Computed values

Ca1 O8 P2 Ti1 [C2/m], holes by r²SCAN+SOC => thermoelectric power at 600 K and a carrier density of 1e+18 cm⁻³ 784 uV/K, thermoelectric power at 600 K and a carrier density of 1e+19 cm⁻³ 585 uV/K, thermoelectric power at 600 K and a carrier density of 1e+20 cm⁻³ 387 uV/K, thermoelectric power at 600 K and a carrier density of 1e+21 cm⁻³ 188 uV/K
C2 Cs2 Pt1 [P3̄m1], holes by HSE06+SOC => thermoelectric power at 600 K and a carrier density of 1e+18 cm⁻³ 713 uV/K, thermoelectric power at 600 K and a carrier density of 1e+19 cm⁻³ 515 uV/K, thermoelectric power at 600 K and a carrier density of 1e+20 cm⁻³ 315 uV/K, thermoelectric power at 600 K and a carrier density of 1e+21 cm⁻³ 106 uV/K